DFT results

When holes in AlMnSi (#107) is calculated with HSE06 + SOC, the maximum power factor divided by relaxation time at 300 K is 18 ×10¹⁰ W/(m K² s), the maximum power factor divided by relaxation time at 600 K is 45 ×10¹⁰ W/(m K² s) and the maximum power factor divided by relaxation time at 900 K is 63 ×10¹⁰ W/(m K² s).

We ran r²SCAN+U+rVV10 on CrSiF₆·4H₂O (#14) and found that its rms vibrational amplitude of chromium along a single axis at T = 0 K is 0.050 Å, its rms vibrational amplitude of hydrogen along a single axis at T = 0 K is 0.146 Å, its rms vibrational amplitude of silicon along a single axis at T = 0 K is 0.047 Å, its rms vibrational amplitude of oxygen along a single axis at T = 0 K is 0.073 Å and its rms vibrational amplitude of fluorine along a single axis at T = 0 K is 0.068 Å.

We ran r²SCAN with HSE06 band edges on aluminum on the germanium site in Ga₂SrGe₂O₈ (#14) (crystallographic site 4e, x/a = 0.06, y/b = 0.08, z/c = 0.74) (remark: further charges may be stable) and found that its luminescence band width at 300 K for capture of an electron by the defect with charge 0 is 0.72 eV.

We ran PBEsol + SOC on Pd5SnSi (P4/mmm) and found that its TCR at 300 K is 0.36 % per K, its specific electrical resistance at 77 K is 2.4 μΩ cm, its resistivity of a 8 nm nanowire along the most favorable of the three axes at 300 K is 47 μΩ cm, its current-weighted electron mean free path at 300 K is 26 nm, its transport relaxation time τ_tr (Drude model, 300 K) is 35 fs and its electronic thermal conductivity κ_e at 300 K estimated using the Wiedemann-Franz law is 57 W/m·K.